Computed values

- double perovskite La$_{2}$CoPtO$_{6}$, evaluated at temperature T = 300 K: r2SCAN+U median mean free path Λ of thermal energy carriers 38 nm, median heat-carrier speed 2.5 km/s, κ-weighted median phonon relaxation time 15 ps
- monoclinic Ni$_{2}$Co(PO$_{4}$)$_{2}$ (P2$_{1}$), evaluated at temperature T = 600 K: r2SCAN+U median mean free path Λ of thermal energy carriers 17 nm, median heat-carrier speed 3.3 km/s, κ-weighted median phonon relaxation time 4.4 ps
- Mg4V2O9 (P-3c1), at 300 K: r2SCAN median mean free path Λ of thermal energy carriers 29 nm, median heat-carrier speed 4.7 km/s, κ-weighted median phonon relaxation time 4.7 ps
- triclinic V$_{2}$MoSiO$_{6}$ (P1), evaluated at temperature T = 300 K: r2SCAN+U median mean free path Λ of thermal energy carriers 58 nm, median heat-carrier speed 4.6 km/s, κ-weighted median phonon relaxation time 12 ps
- orthorhombic CsSmMnSe$_{3}$ (Cmcm), evaluated at temperature T = 300 K: r2SCAN+rVV10 median mean free path Λ of thermal energy carriers 12 nm, median heat-carrier speed 1.4 km/s, κ-weighted median phonon relaxation time 9.1 ps
- orthorhombic Ba$_{4}$InSbO$_{8}$ (Cmmm), evaluated at temperature T = 300 K: r2SCAN median mean free path Λ of thermal energy carriers 32 nm, median heat-carrier speed 2.6 km/s, κ-weighted median phonon relaxation time 10 ps
- orthorhombic Rb$_{2}$Li$_{14}$Pb$_{3}$O$_{14}$ (Immm), evaluated at temperature T = 300 K: r2SCAN median mean free path Λ of thermal energy carriers 38 nm, median heat-carrier speed 2.6 km/s, κ-weighted median phonon relaxation time 11 ps
- InPSSe3 (P1), at 300 K: r2SCAN+rVV10 median mean free path Λ of thermal energy carriers 42 nm, median heat-carrier speed 1.7 km/s, κ-weighted median phonon relaxation time 22 ps